Computed values

compound	symmetry	method	result
Y2RhZn	P4/mmm	DFT (r2SCAN)	unscreened plasma energy of free electrons 5.28 eV; least unscreened plasma energy over polarisations 4.75 eV; lowest plasmon 12.19 eV; plasmonic quality −ε1/ε2 at 633 nm 0.26; sunlight absorbed by an opaque piece 42 %; daylight through a 10 nm film 39 %
Ca4ZrNb3N8	R-3m	DFT (r2SCAN)	unscreened plasma energy of free electrons 4.27 eV; least unscreened plasma energy over polarisations 3.41 eV; lowest plasmon 1.62 eV; width of clear window above plasmon 0.00 eV; sunlight absorbed by an opaque piece 57 %; daylight through a 10 nm film 67 %
ZrCu3Ge2	C2/m	DFT (r2SCAN)	unscreened plasma energy of free electrons 3.77 eV; least unscreened plasma energy over polarisations 3.40 eV; lowest plasmon 16.80 eV; sunlight absorbed by an opaque piece 44 %; daylight through a 10 nm film 22 %; width of hyperbolic range 0.00 eV
HfAuZn	P-6m2	DFT (r2SCAN)	unscreened plasma energy of free electrons 5.62 eV; least unscreened plasma energy over polarisations 4.23 eV; lowest plasmon 13.72 eV; plasmonic quality −ε1/ε2 at 633 nm 0.15; sunlight absorbed by an opaque piece 41 %; daylight through a 10 nm film 28 %